DFT results

Zn₇MgO₈ (P3m1, trigonal), +1.5% equibiaxial strain in (0001) | PBEsol | elastic strain energy: 3.403 meV/atom | direction-averaged in-plane stress σip (positive for tension): 3.042 GPa
LuLiCs₂Cl₆ (Fm3̄m, cubic), (100) facet, a half-occupied layer of Cs₂Cl₂ termination above LiLuCl₄, from the bulk band edges | HSE06 | surface electron affinity (EA): 0.29 eV
AlTiAu₂ (Fm3̄m, cubic), 197Au Mössbauer parameters | r2SCAN | ΔEQ(Au): 0.00 mm/s
TiZr₂Sc₃N₆ (C2/m, monoclinic) | r2SCAN | unscreened Drude plasma energy: 5.25 eV | lowest bare plasma energy over all polarisations: 4.83 eV | lowest plasmon excitation energy: 2.25 eV | width of the transparent region above the plasmon frequency: 0.20 eV | localized surface plasmon resonance quality factor −ε1/ε2 at 633 nm: 1.8 | solar absorptivity of the opaque material: 38 %
RhAl5 (I4/mcm) | r2SCAN | absorption cross section per unit volume of a small sphere in water from 400 to 700 nm: 9.8 μm²/μm³ | absorption cross section per unit volume of a small sphere in water from 700 to 1350 nm: 3.6 μm²/μm³
ThK₅F₉ (Cmc2₁, orthorhombic) | r2SCAN | zz component of the Th electric-field-gradient tensor in its principal axis system: -16.9 ×10²¹ V/m² | EFG asymmetry parameter η at the Th site: 0.49 | magnitude of the Th quadrupole coupling constant: 1271 MHz | position of the highest-frequency peak in the thorium NQR spectrum: 366 MHz
C₁₀H₅F₃N₄S (P1̄, triclinic) | r2SCAN+rVV10 | compression modulus: 15 GPa
non-crystalline Zr–Si–O (16.7 at.% Zr, 16.7 at.% Si and 66.7 at.% O), yttrium substitutional on zirconium, mean value for the sites sampled | HSE06 (remark: this method missed its lab check; a learned potential made the glass) | unrelaxed charge transition level from E_VBM, 0 → -1 in the 0 geometry: 2.82 eV | E_CBM − ε_vert(0→-1): 2.74 eV
BaVP₂O₈ (C2/m, monoclinic), T = 300 K | r2SCAN+U | cubic-to-harmonic force ratio in percent at classical thermal displacements: 13 | 4ph percentage of the scattering rate of heat-carrying modes: 19 | percentage of κ_lat carried by phonon coherences: 12
WSc₂O₆ (P321, trigonal), holes in the valence band | r2SCAN + SOC (remark: The holes are so heavy that they may hop rather than move in bands, which the calculation assumes) | Seebeck coefficient (1e+18 cm⁻³ doping, 300 K): 762 μV/K | Seebeck coefficient (1e+19 cm⁻³ doping, 300 K): 564 μV/K | Seebeck coefficient (1e+20 cm⁻³ doping, 300 K): 366 μV/K | Seebeck coefficient (1e+21 cm⁻³ doping, 300 K): 170 μV/K
Sn₄Cu₄La₇SrO₂₄ (Pm, monoclinic) | r2SCAN | zz component of the Sr electric-field-gradient tensor in its principal axis system: -8.62 ×10²¹ V/m² | EFG asymmetry parameter η at the Sr site: 0.92 | magnitude of the Sr quadrupole coupling constant: 63.5 MHz | position of the highest-frequency peak in the strontium NQR spectrum: 9.82 MHz
ScAcTeO₆ (P312, trigonal), uniaxial [0001] strain of -1% | HSE06 | mean ε_trans: 0.246 %
Li₂B₂S₅ (Cmcm, orthorhombic) | r2SCAN | F_vib(50 K): 64 meV/atom | F_vib(100 K): 62 meV/atom | F_vib(200 K): 50 meV/atom | F_vib(298 K): 30 meV/atom | F_vib(600 K): -67 meV/atom | F_vib(1000 K): -251 meV/atom
CsY(SeO3)2 (Pa-3), at 300 K | r2SCAN | phonon frequency below which 50% of the heat is carried: 30 cm^-1 | phonon frequency below which 90% of the heat is carried: 139 cm^-1
Pd₁₃Y₃B₂ (P6/mmm, hexagonal) | r2SCAN | reflectivity at 450 nm: 55 % | reflectivity at 550 nm: 56 % | reflectivity at 633 nm: 60 % | reflectivity at 650 nm: 61 %
Cd₄MgTe₅ (I4̄m2, tetragonal), T = 300 K | r2SCAN+rVV10 | phonon frequency below which 50% of the heat is carried: 23 cm^-1 | phonon frequency below which 90% of the heat is carried: 61 cm^-1
V₃Ti₃C (Fd3̄m, cubic) | r2SCAN | magnetization M: 0.10 μB per atom
Zn₃BeSe₄ (P4̄3m, cubic) | HSE06 | calculated minimum direct band gap: 2.942 eV
In₄CdAs₄Se (R3m, rhombohedral), n-type conduction | HSE06 + SOC | peak thermoelectric power factor per relaxation time at 300 K: 0.70 ×10¹⁰ W/(m K² s) | peak thermoelectric power factor per relaxation time at 600 K: 2.0 ×10¹⁰ W/(m K² s) | peak thermoelectric power factor per relaxation time at 900 K: 3.7 ×10¹⁰ W/(m K² s)
BaZnAlSi2 (I-4m2) | r2SCAN | number of electrons in occupied 3p states per Si atom: 3.5 | occupied Si 3p band centre relative to EF: -3.56 eV
CaNaCsI₃Br (Pnma, orthorhombic) | r2SCAN | clamped-ion permittivity ε∞ computed with the r2SCAN functional: 3.08
MgNiSiO4 (Pnma) | r2SCAN+U | calculated minimum vertical gap between the valence and conduction bands: 4.47 eV
Sn₃Ge₇Si₆ (Cm, monoclinic), neutral missing tin atom (site 2 of 3), 32 atoms per supercell, pure elements as reference | r2SCAN | defect formation enthalpy ΔHf: 1.97 eV
GdSiO (C2/m, monoclinic), neutral gadolinium self-interstitial, 24 atoms per supercell, pure elements as reference | r2SCAN | defect formation enthalpy ΔHf: 4.76 eV